Calculated properties

r2SCAN run on BaLu2F8 [C2/m] finished: electron effective mass = 0.68 m_e